DFT results

Within r2SCAN, orthorhombic Ba1 Ni2 Sn1 (Pmmn, no. 59) is found to have a bulk modulus B of 55.6 GPa.